{"formula": "cubic La2Hf2O7(110) with a cubic CuCl(110) overlayer", "xc": "r2SCAN+rVV10", "work of separation [J/m²]": 0.607, "shortest distance across [Å]": 1.82, "interface dipole [eV]": 1.87}
{"formula": "Sr2Cu(SeO3)3", "sg": "P-1", "xc": "r2SCAN and HSE06", "static dielectric constant": 8.6}
{"formula": "praseodymium stannate", "sg": "Fd-3m, cubic", "xc": "r²SCAN", "mean on site force constant (Pr) [N/m]": 205, "mean on site force constant (Sn) [N/m]": 404, "mean on site force constant (O) [N/m]": 193}
{"formula": "Mg14NiVO16", "sg": "P4/mmm, tetragonal", "case": "300 K", "xc": "r2SCAN+U", "lattice thermal conductivity within one 100 nm grain (a) [W/(m K)]": 13, "lattice thermal conductivity within one 100 nm grain (b) [W/(m K)]": 13, "lattice thermal conductivity within one 100 nm grain (c) [W/(m K)]": 16}
{"formula": "Ba5Mg", "sg": "P4/mmm, tetragonal", "xc": "r²SCAN", "electrons per atom (filled shells, Ba 5p)": 6.0, "band centre from the Fermi level (filled shells, Ba 5p) [eV]": -14.74}
{"formula": "Na2CaTeS4", "sg": "Imma", "xc": "r2SCAN shifted to the HSE06 gap", "calculated onset above band gap [eV]": 0.73, "onset of direct absorption at 10 per μm [eV]": 2.39, "direct absorption at 589 nm [per μm]": 4.8, "efficiency of an ideal solar cell 0.5 μm thick by direct absorption [%]": 13.7}
{"formula": "Ti2MnRh", "sg": "P4/mmm, tetragonal", "xc": "r²SCAN", "plasma energy [eV]": 2.7, "root mean square Fermi speed [×10⁶ m/s]": 0.46, "states of both spins at Fermi level [per eV per atom]": 0.18, "electron phonon coupling lambda": 0.08, "transport electron phonon coupling": 0.08, "phonon energy below which half of the transport coupling lies [meV]": 26}
{"formula": "C9H13NO6S", "sg": "P21", "xc": "r2SCAN+rVV10", "distance to the next valence band [eV]": 0.00}
{"formula": "Ti2In5 on top of AlAs(001)", "xc": "r²SCAN", "interface energy [J/m²]": 0.91}
{"formula": "RbK2PbCl5", "sg": "Immm, orthorhombic", "xc": "r2SCAN+rVV10", "volume [Å³/atom]": 34.7}
{"formula": "C3H6F3O3SSe2", "sg": "P-1", "xc": "r2SCAN+rVV10", "energy above hull [meV/atom]": 272, "cohesive energy [eV/atom]": 3.91, "density [g/cm³]": 2.54}
{"formula": "cubic zinc telluride", "xc": "vdW-DF-cx", "TO phonon at Γ [cm⁻¹]": 179, "measured": "zone-centre TO phonon = 177 cm⁻¹ (zincblende, bulk sample)"}
{"formula": "β-MoO3", "sg": "P21/c", "case": "at 300 K", "xc": "r²SCAN", "cubic forces at classical thermal displacements percent of harmonic": 14, "four phonon percent of heat carrying phonons scattering": 12, "tunnelling percent of conductivity": 11}
{"formula": "Fe4Pt", "sg": "I4/m, tetragonal", "case": "isolated Mn solute atom", "xc": "r²SCAN", "remark": "it replaces Fe; with a chemical potential of -0.06 eV for the replaced atom", "heat of solution from its element [eV]": 0.06}
{"formula": "Ce3Pt5Si", "sg": "Imma, orthorhombic", "xc": "r²SCAN", "nearest neighbours (Pt–Si) [Å]": 2.46, "nearest neighbours (Ce–Pt) [Å]": 2.92}
{"formula": "palladium ditelluride", "sg": "Cmce, orthorhombic", "xc": "r2SCAN+rVV10", "states at the Fermi level [per eV per atom]": 0.45}
{"formula": "Cu3VSe4", "sg": "P-43m", "case": "Tb on Cu's site, in the growth that favours it most", "xc": "r2SCAN with HSE06 band edges", "formation energy with Fermi level in mid gap [eV]": 2.58}
{"formula": "La2Mo3O12", "sg": "C2/c", "xc": "r²SCAN", "mean Bader charge (La) [e]": 2.31, "mean Bader charge (Mo) [e]": 2.75, "mean Bader charge (O) [e]": -1.07}
{"formula": "silver metasilicate", "sg": "P212121, orthorhombic", "xc": "r²SCAN", "isochoric specific heat at 298 K [J/(g K)]": 0.384}
{"formula": "Na2PbThSe4", "sg": "P2/m, monoclinic", "xc": "r2SCAN+rVV10", "energy above hull [meV/atom]": 17, "cohesive energy [eV/atom]": 4.29, "density [g/cm³]": 6.05, "formation energy with spin-orbit coupling [eV/atom]": -1.442}
{"formula": "indium(I) fluoride", "sg": "P63/m, hexagonal", "xc": "r2SCAN+rVV10", "volume [Å³/atom]": 21.6}
{"formula": "La2Ru3IrGe4", "sg": "P-4m2, tetragonal", "xc": "r²SCAN", "bulk modulus [GPa]": 128}
{"formula": "potassium lanthanum sulfide", "sg": "R-3m, rhombohedral", "case": "potassium antisite on the lanthanum site (K_La)", "xc": "r2SCAN+rVV10 with HSE06 band edges", "unpaired electrons (charge 0)": 0.00, "unpaired electrons (charge -1)": 1, "unpaired electrons (charge -2)": 0.00}
{"formula": "AgAuCaGeTe4", "sg": "I-4", "xc": "r2SCAN0", "calculated smallest direct gap [eV]": 1.800}